First-principles data

| Compound | Space group | Theory | Bulk modulus [GPa] |
|---|---|---|---|
| InNaF$_4$ | P3$_1$, trigonal | r²SCAN | 57 |